DFT results

[DFT-PBEsol] YMoN3 (Ama2): unit cell volume (Z = 4) = 286.9 Å³, volume per atom = 14.35 Å³
[MACE-MPA-0 (machine-learned potential)] LuTaO4 (lutetium tantalate) (P-4m2, tetragonal): unit cell volume = 66.96 Å³, number of formula units Z = 1, volume per atom = 11.16 Å³
[vdW-DF] HfSi3O8 (C2, monoclinic): unit cell volume = 391.1 Å³, number of formula units Z = 2, volume per atom = 16.29 Å³
[vdW-DF2] Sc2SSe2 (R3m, rhombohedral): unit cell volume (hexagonal axes) = 380.7 Å³, number of atoms in the cell = 15
[DFT-r2SCAN] Pt2AsN3 (P2_1, monoclinic): unit cell volume = 152.9 Å³, number of atoms in the cell = 12
[DFT-r2SCAN] HfTi2SiO8 (Pmmm, orthorhombic): unit cell volume (Z = 1) = 124.5 Å³
[r²SCANh] KNaNb2O4F4 (Pnma, orthorhombic): unit cell volume = 684.0 Å³, number of formula units Z = 4
[r²SCAN+U+rVV10] Li7CdMn6S7Br7 (R3, rhombohedral): unit cell volume (hexagonal axes) = 1965 Å³, number of atoms in the cell = 84
[DFT-r2SCAN] TiCd2 (P6/mmm): unit cell volume = 59.26 Å³, number of atoms in the cell = 3, volume per atom = 19.75 Å³
[DFT-r2SCAN] Np2BrF6 (C2/m, monoclinic): unit cell volume = 288.9 Å³, number of formula units Z = 2, volume per atom = 16.05 Å³
[HISS] Zr3Co6Al2In (Immm, orthorhombic) (remark: doubtful): unit cell volume = 376.6 Å³, number of formula units Z = 2
[DFT-PBE] Mo4Mn2B (Fd-3m, cubic): unit cell volume (Z = 16) = 1501 Å³
[HSE03+SOC] BaZnGa2Al (I-4m2, tetragonal): unit cell volume = 224.5 Å³, number of atoms in the cell = 10
[DFT-r2SCAN] Hf2ZrPd4As4 (I-42m): unit cell volume (22 atoms) = 442.6 Å³
[DFT-PBEsol] Sr3In3Ge2TaO14 (P321, trigonal): unit cell volume = 338.6 Å³, number of formula units Z = 1
[DFT-r2SCAN] MgGaScSe2STe (P1, triclinic): unit cell volume (Z = 1) = 198.2 Å³